Rb₃MoO₃F₃ in #146 was studied in r²SCAN, where its d_NN(Mo–O) equals 1.76 Å, its d_NN(Mo–F) equals 2.11 Å and its d_NN(Rb–F) equals 2.67 Å.
Sr₅Ga₅Bi in #187 was studied in r²SCAN, where its Sr 4d PDOS at E_F (states/eV/Sr atom) equals 0.12, its Ga 4s PDOS at E_F (states/eV/Ga atom) equals 0.014, its Ga 4p PDOS at E_F (states/eV/Ga atom) equals 0.11, its Bi 6s PDOS at E_F (states/eV/Bi atom) equals 0.034 and its Bi 6p PDOS at E_F (states/eV/Bi atom) equals 0.037.
Within GGA-PBEsol, IrGe₂ in #225 (on the lattice of IrSn2) (remark: doubtful) is found to have a λ_ep of 2.655 and an electronic MFP λ_e (T = 300 K) of 1.278 nm.
Within HSE, C on Al's site next to N on O's site in alpha-Al2O3 in R-3c (remark: C_Al–N_O(-6) can rearrange into a lower defect; C_Al–N_O(-6) has rearranged away from the named sites; some electrons of C_Al–N_O(-6) may be the host's own; C_Al–N_O(-6) may not be converged; the host may rearrange around C_Al–N_O(-6); the host may rearrange around C_Al(-3)) is found to have an E_b for E_F at the CBM (positive means attraction) of -0.06 eV.
Within r²SCAN, In2Ga3P3S3 in Pmm2 is found to have a calculated smallest direct gap of 1.574 eV.
LaCoN in #131 was studied in r2SCAN + spin-orbit coupling, where its anisotropy constant K equals -0.45 MJ/m³.
hexagonal CsMgPO₄·6H₂O was studied in r2SCAN+rVV10, where its m_h (∥ ab) equals 11 m₀ and its m_h* along c equals 7.5 m₀.
Ba₅Au₂O₈ in #139 was studied in r²SCAN, where its calculated SOC-corrected minimum direct gap equals 1.67 eV.
Within MS-PBEl, Sc₃AsTe₃ in #11 is found to have an average DOS within approximately ±0.4 eV of the Fermi level of 0.171 states/eV per atom.
Within PBEsol+DMFT, Re substituting for W (next to 8 W) in W3Mo in Fm-3m (1 in 24) is found to have a largest long-lived d-shell local moment in the paramagnetic state of 0.085 μ_B and a largest instantaneous d-shell magnetic moment of 1.711 μ_B.
CoGa₂ in #123 was studied in r²SCAN, where its magnetic moment per atom equals 0.02 μB/atom.
Within r²SCAN, MgNi2Ge in Cmcm is found to have a Ni 3d PDOS at E_F (states/eV/Ni atom) of 0.34, a Ge 4s PDOS at E_F (states/eV/Ge atom) of 0.042 and a Ge 4p PDOS at E_F (states/eV/Ge atom) of 0.30.